r²SCAN run on perovskite rubidium copper trifluoride (space group I4/mcm, #140) finished: formation energy from the elements = -2.38 eV/atom
r2SCAN+U run on triclinic Ba4Ni3V(P2O7)4 (space group P1, #1) finished: cell volume per atom = 13.0 A^3/atom
HISS run on tetragonal VPdNi2Ge2 (space group P4mm, #99), at 10 GPa finished: calculated band gap = 0.00 eV
r2SCAN+rVV10 run on tetragonal BaMgTiTe4 (space group I-4, #82) finished: cell volume per atom = 36.7 A^3/atom
r²SCAN run on Sc8Zr2In (space group C2/m) finished: In NQCC (absolute value) = 52.4 MHz, maximum indium nuclear quadrupole resonance (NQR) frequency = 8.07 MHz
r2SCAN+rVV10 run on tetragonal Mg2Bi (space group P4/nmm, #129) finished: perceptual lightness L* = 78, a* coordinate in CIELAB color space = -7, CIELAB b* (+ yellow, − blue) = -1, CIELAB chroma C* = 7
r²SCAN run on hexagonal molybdenum monoarsenide (space group P63/mmc, #194) finished: Debye temperature (elastic) = 486.6 K
r²SCAN run on tetragonal Ti4CuZn (space group P4/mmm, #123) finished: formation energy from the elements = -0.16 eV/atom